Computed values

Compound	Symmetry	Method	Result
LuRhZn₂	Fm-3m, no. 225	r2SCAN+rVV10	total spin moment per formula unit 0.00 μB
Cu₈Al₄CrGeO₁₄	Cm, no. 8	r2SCAN+U	total magnetic moment 0.00 μB/formula unit
Bi₄Te	P3m1, no. 156	r2SCAN+rVV10	magnetic moment 0.00 μB per formula unit
NaCeNiS₃	Cmcm, no. 63	r²SCAN	magnetic moment per formula unit 0.00 μB